Simulation summary

Crystal	Space group	Method	Result
PbV2O6	C2/m	r2SCAN+rVV10	elastic constant C46 -9.0 GPa
IrZnIn4	I4/mcm	r2SCAN meta-GGA	formation energy -0.2 eV/atom
ScIrPdSn	F-43m	r2SCAN meta-GGA	unscreened plasma frequency 5.29 eV; Fermi velocity vF (rms) 5.53 ×10⁵ m/s; bulk resistivity × electron mean free path 10.5 ×10⁻¹⁶ Ω m²
BaAu2Al2	I4/mmm	r2SCAN meta-GGA	absorption cross section per unit volume of a small sphere in water from 400 to 700 nm 17 μm²/μm³; absorption cross section per unit volume of a small sphere in water from 700 to 1350 nm 5.9 μm²/μm³